Computed values

DFT-r2SCAN predicts that Ti3NiRh2Ga3 in P-62m has a principal component of the electric field gradient at the titanium site of 1.93 ×10²¹ V/m², a Ti-site field-gradient asymmetry parameter of 0.58, a magnitude of the Ti quadrupole coupling constant of 11.5 MHz, a highest nuclear quadrupole resonance frequency of titanium of 2.38 MHz, a principal component of the electric field gradient at the nickel site of 1.76 ×10²¹ V/m² and a Ni-site field-gradient asymmetry parameter of 0.00. r2SCAN+U gives CaTaWO6 in P42nm a principal component of the electric field gradient at the calcium site of -4.22 ×10²¹ V/m², a Ca-site field-gradient asymmetry parameter of 0.42, a magnitude of the Ca quadrupole coupling constant of 4.16 MHz, a highest nuclear quadrupole resonance frequency of calcium of 0.876 MHz, a principal component of the electric field gradient at the tantalum site of -26.9 ×10²¹ V/m² and a Ta-site field-gradient asymmetry parameter of 0.70. DFT-r2SCAN gives ZrAlSi in #63 a principal component of the electric field gradient at the zirconium site of 2.65 ×10²¹ V/m², a Zr-site field-gradient asymmetry parameter of 0.30, a magnitude of the Zr quadrupole coupling constant of 11.3 MHz, a highest nuclear quadrupole resonance frequency of zirconium of 3.32 MHz, a principal component of the electric field gradient at the aluminum site of -1.40 ×10²¹ V/m² and an Al-site field-gradient asymmetry parameter of 0.02. DFT-r2SCAN gives SrZn2InSn in #107 a principal component of the electric field gradient at the strontium site of 1.91 ×10²¹ V/m², a Sr-site field-gradient asymmetry parameter of 0.00, a magnitude of the Sr quadrupole coupling constant of 14.1 MHz, a highest nuclear quadrupole resonance frequency of strontium of 2.34 MHz, a principal component of the electric field gradient at the zinc site of -3.21 ×10²¹ V/m² and a Zn-site field-gradient asymmetry parameter of 0.03. DFT-r2SCAN predicts that UPtAl in #189 has a principal component of the electric field gradient at the aluminum site of -1.16 ×10²¹ V/m², a magnitude of the Al quadrupole coupling constant of 4.11 MHz and a highest nuclear quadrupole resonance frequency of aluminum of 1.23 MHz. DFT-r2SCAN predicts that Ca2ScAu2 in #127 has a principal component of the electric field gradient at the calcium site of -1.52 ×10²¹ V/m², a Ca-site field-gradient asymmetry parameter of 0.52, a magnitude of the Ca quadrupole coupling constant of 1.50 MHz, a highest nuclear quadrupole resonance frequency of calcium of 0.313 MHz, a principal component of the electric field gradient at the scandium site of 2.60 ×10²¹ V/m² and a Sc-site field-gradient asymmetry parameter of 0.00. r2SCAN+U predicts that KCr3(SO4)2(OH)6 in R-3m has a principal component of the electric field gradient at the potassium site of -1.89 ×10²¹ V/m², a K-site field-gradient asymmetry parameter of 0.00, a magnitude of the K quadrupole coupling constant of 2.76 MHz, a highest nuclear quadrupole resonance frequency of potassium of 1.38 MHz, a principal component of the electric field gradient at the chromium site of 5.15 ×10²¹ V/m² and a Cr-site field-gradient asymmetry parameter of 0.09. r2SCAN+U gives CsLiUBr6 in #163 a principal component of the electric field gradient at the cesium site of -4.76 ×10²¹ V/m², a Cs-site field-gradient asymmetry parameter of 0.00, a magnitude of the Cs quadrupole coupling constant of 0.395 MHz, a highest nuclear quadrupole resonance frequency of cesium of 0.085 MHz, a principal component of the electric field gradient at the lithium site of -0.007 ×10²¹ V/m² and a Li-site field-gradient asymmetry parameter of 0.00.